Simulation summary

compound; symmetry; case; functional; average Mössbauer isomer shift (IS) referenced to CaSnO₃ or SnO₂ [mm/s]
C₁₀H₂₂O₄SeSn₂; P1̄, triclinic; 119Sn Mössbauer spectrum; r²SCAN+rVV10; 1.35